formula & space group & system & lab value & method & remark & result \\
\hline
carborundum (SiC) & - & migration of the sulfur interstitial, 3C, +2 charge state & - & RPA+ on HSE06's orbitals & this method missed its lab check & E$_{mig}$ for diffusion in three dimensions 2.39 eV \\
gallium(III) antimonide (GaSb) & - & migration of the fluorine interstitial, zinc-blende, -1 charge state & - & HSE06 & not checked against measurements & E$_{mig}$ for diffusion in three dimensions 0.67 eV \\
Sr2SnO4 & Cmce & O migration by the vacancy mechanism, charge: -2, path: the easiest & - & HSE06 on a learned potential's paths & - & E$_{m}$ 0.38 eV \\
Ca$_{2}$Bi$_{2}$O$_{7}$ & Imma & calcium vacancy diffusion, ion charge: 2, path: the easiest & - & HSE06 on a learned potential's paths & - & E$_{m}$ 1.36 eV \\
yttrium(III) oxide (Y$_{2}$O$_{3}$) & - & migration of the nickel interstitial, bixbyite, +2 charge state, unpaired electrons: 2 & - & HSE06 & this method missed its lab check & E$_{mig}$ for diffusion in three dimensions 1.24 eV \\
ordered Si$_{0.5}$Ge$_{0.5}$ & - & migration of the zirconium interstitial, ordered zinc-blende, +1 charge state, unpaired electrons: 3 & - & RPA+ on r²SCAN's orbitals & If the spin changes on the way, to 1 unpaired electrons, the barrier in r2SCAN could be as low as 1.99 eV; If the spin changes on the way, to 1 unpaired electrons, the barrier in HSE06 could be as low as 2.05 eV & E$_{mig}$ for diffusion in three dimensions 2.42 eV \\
hafnium dioxide (HfO$_{2}$) & - & migration of the arsenic interstitial, polar orthorhombic, -1 charge state & - & r2SCAN & this method missed its lab check & energy barrier to migration along [1 0 0] 0.56 eV \\
luzonite-type InGa3P4 & P-43m & In migration by the interstitial mechanism, charge: 3, path: the easiest & - & r²SCAN on a learned potential's paths & - & E$_{m}$ 0.85 eV \\
elemental silver (Ag) & Fm-3m & silver-vacancy-assisted migration of silver-site indium, fcc & Ag (Fm-3m): activation energy of diffusion 40.63 kcal/mol (for In, dilute impurity, radioactive tracer) & r2SCAN & - & barrier to long-range migration in three dimensions 0.64 eV; highest saddle-point energy for solute jumps 0.43 eV; activation energy of the diffusion coefficient 1.37 eV; vacancy formation energy 0.86 eV; vacancy–solute binding energy (positive values indicate attraction) 0.13 eV \\
silicon dioxide (SiO$_{2}$) & - & migration of the lithium interstitial, α-quartz, +1 charge state & - & HSE06 & this method missed its lab check & energy barrier to migration along [0 0 1] 0.15 eV \\
aluminium nitride (AlN) & P6$_{3}$mc & migration of the manganese interstitial, wurtzite, +2 charge state, unpaired electrons: 5 & - & HSE06 & - & migration barrier within the (0 0 1) plane 1.26 eV \\
zinc(II) oxide (ZnO) & - & zinc-vacancy-assisted migration of zinc-site beryllium, wurtzite, -2 charge state & - & r2SCAN & this method missed its lab check & E$_{mig}$ for diffusion in three dimensions 1.64 eV \\
SrO & - & O migration by the vacancy mechanism, rock-salt, charge +2 & - & RPA+ on r²SCAN's orbitals & not checked against measurements & migration energy for a nearest-neighbour jump of 3.65 Å 1.70 eV \\
hafnium orthosilicate (HfSiO$_{4}$) & - & migration of the aluminum interstitial, zircon-type, +1 charge state & - & HSE06 & this method missed its lab check & E$_{mig}$ for diffusion in three dimensions 1.82 eV \\
beryllia (BeO) & P6$_{3}$mc & migration of the tantalum interstitial, wurtzite, +2 charge state, unpaired electrons: 1 & - & r2SCAN & - & migration barrier within the (0 0 1) plane 1.81 eV \\
ordered AlSb$_{0.25}$As$_{0.75}$ & P-43m & migration of the aluminum interstitial, ion charge: 3, path: the easiest & - & r²SCAN+rVV10 on a learned potential's paths & - & E$_{m}$ 0.79 eV \\